Calculated properties

PBEsol+DMFT run on PdRh2Ni2 in Immm finished: electronic heat capacity coefficient γ = 35.315 mJ/(mol K²)
r2SCAN, harmonic run on AgZn2InTe4 in I-42m finished: vibrational entropy at 298 K by r2SCAN = 354.4 J/(mol K), highest phonon at Γ without the LO shift by r2SCAN = 176 cm⁻¹, most imaginary phonon (negative, or 0 if there is none) by r2SCAN = 0 cm⁻¹, lowest optical phonon at Γ (negative if imaginary) by r2SCAN = 42 cm⁻¹, mean phonon frequency by r2SCAN = 112 cm⁻¹, zero-point energy by r2SCAN = 20.9 meV per atom
r2SCAN+rVV10 run on PdMnSb6 in C2/m finished: energy above hull = 33 meV/atom, cohesive energy = 3.24 eV/atom, states at Fermi level = 0.43 per eV per atom, unenhanced Sommerfeld coefficient = 8.08 mJ/(mol K²), density = 7.03 g/cm³, formation energy with spin-orbit coupling = -0.157 eV/atom
DFT-r2SCAN run on FeMoNb6 in I4/mmm finished: energy above hull = 47 meV/atom, cohesive energy = 6.11 eV/atom, states at Fermi level = 0.75 per eV per atom, unenhanced Sommerfeld coefficient = 14.16 mJ/(mol K²), density = 8.73 g/cm³
DFT-r2SCAN run on Ni2TaB2 in Cmc2_1 finished: energy above hull = 35 meV/atom, cohesive energy = 6.47 eV/atom, states at Fermi level = 0.48 per eV per atom, unenhanced Sommerfeld coefficient = 5.65 mJ/(mol K²), density = 11.01 g/cm³, formation energy with spin-orbit coupling = -0.536 eV/atom
DFT-r2SCAN run on W3Mo in Fm-3m finished: vibrational entropy (50 K) = 7.2 J/(mol K), vibrational entropy (100 K) = 35.6 J/(mol K), vibrational entropy (200 K) = 88.0 J/(mol K), vibrational entropy (298 K) = 124.4 J/(mol K), vibrational entropy (600 K) = 191.6 J/(mol K), vibrational entropy (1000 K) = 242.4 J/(mol K)
DFT-PBEsol run on Pb2SnSe3 in P-3m1 finished: lowest optical phonon at the zone centre (negative if imaginary) = 44.40 cm⁻¹, mean linear thermal expansion coefficient at 300 K = 19.64 10⁻⁶/K, thermal expansion coefficient across the c axis at 300 K = 20.64 10⁻⁶/K, thermal expansion coefficient along the c axis at 300 K = 17.65 10⁻⁶/K, mean Grüneisen parameter at 300 K = 2.173, heat capacity at constant pressure at 300 K = 152.94 J/(mol K)
PET-OMAD-S (machine-learned potential) run on GeSiO4 in Cmmm finished: lowest optical phonon at the zone centre (negative if imaginary) = 161.9 cm⁻¹, mean linear thermal expansion coefficient at 300 K = 5.168 10⁻⁶/K, mean Grüneisen parameter at 300 K = 1.276, heat capacity at constant pressure at 300 K = 95.76 J/(mol K), entropy at 298.15 K = 68.76 J/(mol K)
DFT-r2SCAN run on Fe3Ni3Al2 in Pmmm finished: energy above hull = 75 meV/atom, cohesive energy = 4.69 eV/atom, states at Fermi level = 0.66 per eV per atom, unenhanced Sommerfeld coefficient = 12.56 mJ/(mol K²), density = 7.05 g/cm³
PBEsol+DMFT run on HfRh2Zn in Fm-3m, on the lattice of HfAu2Zn finished: electronic heat capacity coefficient γ = 3.484 mJ/(mol K²)
r2SCAN+rVV10 run on Cd2Ge2As3P in C2 finished: vibrational entropy (50 K) = 42.4 J/(mol K), vibrational entropy (100 K) = 105.6 J/(mol K), vibrational entropy (200 K) = 208.8 J/(mol K), vibrational entropy (298 K) = 280.0 J/(mol K), vibrational entropy (600 K) = 414.4 J/(mol K), vibrational entropy (1000 K) = 515.2 J/(mol K)
DFT-r2SCAN run on IrNi2Hf3 in Cmmm finished: energy above hull = 76 meV/atom, cohesive energy = 6.53 eV/atom, states at Fermi level = 0.63 per eV per atom, unenhanced Sommerfeld coefficient = 8.88 mJ/(mol K²), density = 14.29 g/cm³, formation energy with spin-orbit coupling = -0.620 eV/atom
DFT-r2SCAN run on SnSi5 in Imm2 finished: lowest optical phonon at the zone centre (negative if imaginary) = 99.57 cm⁻¹, mean linear thermal expansion coefficient at 300 K = 3.423 10⁻⁶/K, mean Grüneisen parameter at 300 K = 0.562, heat capacity at constant pressure at 300 K = 124.20 J/(mol K), entropy at 298.15 K = 134.88 J/(mol K)
r2SCAN+U run on rutile MoO2 finished: vibrational entropy (50 K) = 1.5 J/(mol K), vibrational entropy (100 K) = 8.4 J/(mol K), vibrational entropy (200 K) = 29.1 J/(mol K), vibrational entropy (298 K) = 49.2 J/(mol K), vibrational entropy (600 K) = 93.9 J/(mol K), vibrational entropy (1000 K) = 130.5 J/(mol K) [experimental value: MoO2 (P21/c): standard entropy 11.1 cal/(mol K) (298 K)]
r2SCAN+rVV10 run on Ag4Br2Cl2F in C2/m finished: energy above hull = 13 meV/atom, cohesive energy = 2.80 eV/atom, states at Fermi level = 0.73 per eV per atom, unenhanced Sommerfeld coefficient = 15.39 mJ/(mol K²), density = 5.84 g/cm³
DFT-r2SCAN run on Ni3Sn2 with 1 of 12 Ni atoms replaced by Fe and 3 of 8 Sn atoms by Ga finished: volume change on forming from the elements = -12.3 %, heat of formation = -0.244 eV/atom, energy above competing phases = 0.051 eV/atom
PET-OMat, harmonic, on a structure that the potential relaxed and DFT didn't run on In2RuO5 in Pnma finished: ratio of the lowest phonon gap's upper edge to its lower (1 if there is no gap) by a learned potential = 1.02, zero-point energy by a learned potential = 60.9 meV per atom, vibrational entropy at 298 K by a learned potential = 168.8 J/(mol K)
DFT-r2SCAN run on Co2MnNb in Fm-3m finished: energy above hull = 0.0 meV/atom, cohesive energy = 5.01 eV/atom, states at Fermi level = 0.48 per eV per atom, unenhanced Sommerfeld coefficient = 4.56 mJ/(mol K²), density = 8.32 g/cm³
r2SCAN+rVV10 run on Hf0.51Nb0.31Y0.18O2.06 glass (remark: a learned potential made the glass) finished: vibrational entropy at 300 K = 2.41 k_B per atom, zero-point energy = 68.3 meV/atom
DFT-r2SCAN run on Nb2TiB4 in Immm finished: energy above hull = 18 meV/atom, cohesive energy = 6.99 eV/atom, states at Fermi level = 0.18 per eV per atom, unenhanced Sommerfeld coefficient = 3.01 mJ/(mol K²), density = 6.45 g/cm³
ab initio molecular dynamics (r2SCAN, at a learned potential's melting point) run on RuLuGe in Pnma finished: heat of fusion by ab initio dynamics = 107.7 kJ/mol, change of volume on melting = 7.9 %, volume of the crystal at the calculated melting point, by ab initio dynamics = 19.13 Å³ per atom, density of the melt at the calculated melting point, by ab initio dynamics = 9.35 g/cm³, mean diffusion coefficient of the melt's atoms at the calculated melting point, by ab initio dynamics = 1.7 10⁻⁵ cm²/s, density of states at the Fermi level of the melt at the calculated melting point, by ab initio dynamics = 0.69 per eV and atom
DFT-r2SCAN run on Ba2Ge in Fm-3m finished: lowest optical phonon at the zone centre (negative if imaginary) = 76.07 cm⁻¹, mean linear thermal expansion coefficient at 300 K = 17.30 10⁻⁶/K, mean Grüneisen parameter at 300 K = 1.214, heat capacity at constant pressure at 300 K = 75.27 J/(mol K), entropy at 298.15 K = 155.01 J/(mol K)
PBEsol+DMFT run on Zn6Fe in Fm-3m, +3% biaxial strain parallel to (111), zero out-of-plane strain finished: electronic heat capacity coefficient γ = 15.148 mJ/(mol K²)
DFT-r2SCAN run on Ti3Rh2In3 in P-62m finished: energy above hull = 0.0 meV/atom, cohesive energy = 4.57 eV/atom, states at Fermi level = 0.41 per eV per atom, unenhanced Sommerfeld coefficient = 7.60 mJ/(mol K²), density = 8.18 g/cm³
DFT-r2SCAN run on Pd2Zn3 in R-3m finished: energy above hull = 41 meV/atom, cohesive energy = 2.99 eV/atom, states at Fermi level = 0.18 per eV per atom, unenhanced Sommerfeld coefficient = 2.15 mJ/(mol K²), density = 9.67 g/cm³
DFT-r2SCAN run on SrNiIr2Ga4 in R-3m finished: energy above hull = 72 meV/atom, cohesive energy = 4.52 eV/atom, states at Fermi level = 0.40 per eV per atom, unenhanced Sommerfeld coefficient = 7.52 mJ/(mol K²), density = 9.61 g/cm³, formation energy with spin-orbit coupling = -0.505 eV/atom
PBEsol+DMFT run on Pt5Cr in P4/mmm finished: electronic heat capacity coefficient γ = 25.698 mJ/(mol K²)
PBEsol+DMFT run on VHf4N4 in I4/m, (100) slab, film 10.3 angstroms in thickness finished: electronic heat capacity coefficient γ = 22.554 mJ/(mol K²)
DFT-r2SCAN run on TiAl3 in I4/mmm finished: energy above hull = 0.0 meV/atom, cohesive energy = 4.30 eV/atom, states at Fermi level = 0.31 per eV per atom, unenhanced Sommerfeld coefficient = 2.88 mJ/(mol K²), density = 3.43 g/cm³ [experimental value: TiAl3 (D0_22, I4/mmm): density 3.45 g/cm³]
DFT-r2SCAN run on Au5Rb7H2 in Immm finished: energy above hull = 53 meV/atom, cohesive energy = 2.18 eV/atom, states at Fermi level = 0.31 per eV per atom, unenhanced Sommerfeld coefficient = 10.1 mJ/(mol K²), density = 5.72 g/cm³, formation energy with spin-orbit coupling = -0.225 eV/atom
DFT-r2SCAN run on Ca2Pd5Bi3 in Cmc21 finished: energy above hull = 34 meV/atom, cohesive energy = 3.71 eV/atom, states at Fermi level = 0.37 per eV per atom, unenhanced Sommerfeld coefficient = 8.7 mJ/(mol K²), density = 9.52 g/cm³, formation energy with spin-orbit coupling = -0.519 eV/atom
DFT-r2SCAN run on PdCuAg2 in F-43m finished: energy above hull = 99 meV/atom, cohesive energy = 3.42 eV/atom, states at Fermi level = 0.27 per eV per atom, unenhanced Sommerfeld coefficient = 2.52 mJ/(mol K²), density = 10.45 g/cm³